{"compound": "CaMg5AlGa", "space_group": "C2/c, monoclinic", "method": "HSE06", "cell volume V [Å³]": 758.6, "number of atoms in the cell": 32}
{"compound": "Cs2Pd3Se4", "space_group": "Fmmm, orthorhombic", "method": "r2SCAN", "volume of the unit cell (36 atoms) [Å³]": 1064}
{"compound": "Hf2CuGa2", "space_group": "P4/mbm", "method": "r2SCAN", "unit cell volume (10 atoms) [Å³]": 169.6}
{"compound": "rutile TiO2", "space_group": "P4_2/mnm, tetragonal", "method": "rigid-ion Morse (force field)", "unit cell volume [Å³]": 62.80, "number of atoms in the cell": 6}
{"compound": "Y4Hf2As3P3", "space_group": "Cm, monoclinic", "method": "PET-OMat-S (machine-learned potential)", "unit cell volume [Å³]": 524.2, "number of formula units Z": 2}
{"compound": "BaCu", "space_group": "P6_3/mmc, hexagonal", "method": "PET-MAD-S 1.6 (machine-learned potential)", "unit cell volume (8 atoms) [Å³]": 278.5, "volume per atom [Å³]": 34.81}
{"compound": "GaAsO4", "space_group": "F-43m, cubic", "method": "r²SCAN+D3(BJ)", "conventional cell volume (Z = 4) [Å³]": 505.5}
{"compound": "Al4P2AsSb", "space_group": "Cm, monoclinic", "method": "PBE", "cell volume V [Å³]": 378.4, "number of formula units Z": 2, "volume per atom [Å³]": 23.65}
{"compound": "Cu3PtZn", "space_group": "C2/c, monoclinic", "method": "HSE06", "unit-cell volume [Å³]": 261.6, "number of atoms in the cell": 20}
{"compound": "GdFeO3", "space_group": "Pnma", "method": "BEEF-vdW", "unit-cell volume [Å³]": 239.2, "number of formula units Z": 4}
{"compound": "ScCuHfSe4", "space_group": "Imma, orthorhombic", "method": "r2SCAN", "volume of the conventional unit cell [Å³]": 646.4, "number of formula units Z": 4}
{"compound": "UAu2", "space_group": "Cmcm, orthorhombic", "method": "PBEsol", "volume of the unit cell [Å³]": 250.3, "number of formula units Z": 4, "volume per atom [Å³]": 20.86}
{"compound": "LiMgN", "space_group": "R-3m, rhombohedral", "method": "r2SCAN", "unit-cell volume (hexagonal axes, 36 atoms) [Å³]": 371.9, "volume per atom [Å³]": 10.33}
{"compound": "Hf2ZrNi", "space_group": "Pnma, orthorhombic", "method": "r2SCAN", "cell volume V (16 atoms) [Å³]": 312.8, "volume per atom [Å³]": 19.55}
{"compound": "SrSm", "space_group": "R-3m, rhombohedral", "method": "PBE", "volume of the unit cell (hexagonal axes, Z = 3) [Å³]": 282.5}
{"compound": "Pb3WO6", "space_group": "C2/m, monoclinic", "method": "HSE06", "cell volume [Å³]": 312.5, "number of atoms in the cell": 20}
{"compound": "LuGe2TaO6", "space_group": "P4/mmm, tetragonal", "method": "MACE-MPA-0 (machine-learned potential)", "cell volume V (10 atoms) [Å³]": 140.9}
{"compound": "Ge2HfN4", "space_group": "Cc", "method": "PET-OMat-S (machine-learned potential)", "cell volume (Z = 4) [Å³]": 337.2}
{"compound": "Ga2Al2N3P", "space_group": "Cm, monoclinic", "method": "HSE03+SOC", "unit cell volume [Å³]": 208.7, "number of atoms in the cell": 16, "volume per atom [Å³]": 13.05}
{"compound": "Ba3NiO4", "space_group": "R-3c, rhombohedral", "method": "HSE06", "volume of the unit cell (hexagonal axes) [Å³]": 885.6, "number of atoms in the cell": 48}
{"compound": "In5GaSb5As", "space_group": "P3m1, trigonal", "method": "PBEsol", "unit cell volume (12 atoms) [Å³]": 390.9, "volume per atom [Å³]": 32.57}
{"compound": "PtNi2", "space_group": "Immm, orthorhombic", "method": "PBEsol", "volume of the unit cell [Å³]": 72.54, "number of atoms in the cell": 6, "volume per atom [Å³]": 12.09}
{"compound": "V2Mn", "space_group": "I4/mmm", "method": "PBEsol", "unit cell volume (Z = 2) [Å³]": 71.36, "volume per atom [Å³]": 11.89}
{"compound": "RhSn2", "space_group": "I4/mcm, tetragonal", "method": "r2SCAN", "conventional cell volume (12 atoms) [Å³]": 236.4}